Simulation summary

r²SCAN+U predicts that Ca2VTcO6 [P2_1/c] has a volume of the unit cell of 223.6 Å³ and a number of formula units Z of 2.

PBE predicts that In4SbAs3 [Cm] has a unit-cell volume of 1001 Å³ and a number of formula units Z of 4.